r2SCAN meta-GGA gives MgZn3Ga (space group P2_1/m, monoclinic) a single-crystal elastic constant C44 of 30.2 GPa, a single-crystal elastic constant C66 of 31.6 GPa, a single-crystal elastic constant C15 of -13.5 GPa and a single-crystal elastic constant C35 of -14.3 GPa.
r²SCAN+SOC gives Lu3BiO3 (space group C2/m, monoclinic) (remark: The undoped crystal's own electrons and holes change the coefficient by 10 μV/K or more up to 10¹⁸ per cm³ at 300 K, up to 10¹⁹ at 600 K and up to 10²⁰ at 900 K, and the second set's often at heavier doping and lower temperature too. Those values hang on the gap, and on giving electrons and holes the same relaxation time. r2SCAN usually makes a gap too narrow. HSE06 gives these bands a gap of 0.48 eV) a 300 K undoped thermopower along the axis of third-highest σ of 218 μV/K, a 600 K undoped thermopower along the axis of third-highest σ of 90 μV/K and a 900 K undoped thermopower along the axis of third-highest σ of 19 μV/K.